Calculated properties

| Formula | Symmetry | System | Functional | Remark | Result |
|---|---|---|---|---|---|
| Mn3Pt8Ni12Si6 | Fm-3m, No. 225 | - | DFT (PBE) | - | largest spin moment on one atom 3.880 μB |
| PbFe2HfO6 | R3 | - | WC | - | largest spin moment on one atom 3.471 μB |
| rutile MnF2 | - | Bi atom occupying a Mn lattice site, 1 of 8 replaced | DFT (r2SCAN) | - | largest spin moment on one atom 4.251 μB |
| GeSi2O6 | C2, No. 5 | neutral Ge vacancy, 36-site supercell | DFT (PBEsol) | doubtful | largest spin moment on one atom 0.739 μB |
| CdCuAl4O8 | F-43m | - | PBE+U | - | largest spin moment on one atom 0.516 μB; energy of mixing from CuAl2O4 and CdAl2O4 in the Fd-3m structure 16.60 meV/atom |
| LaCeCu2Sn2 | P-6m2, No. 187 | superlattice with 2/2 periodicity | DFT (PBEsol) | - | largest spin moment on one atom 0.596 μB |
| Mn3HgSTe3 | P3m1, No. 156 | at the lattice parameters of Mg3HgSTe3 | DFT-LDA | - | largest spin moment on one atom 4.308 μB |
| ZnMnSeS | P3m1, No. 156 | superlattice with 4/4 periodicity | DFT (PBE) | - | largest spin moment on one atom 4.357 μB |
| Sn2SeTe | R-3m | neutral Se vacancy, 28-atom cell | DFT (PBEsol) | - | largest spin moment on one atom 0.004 μB |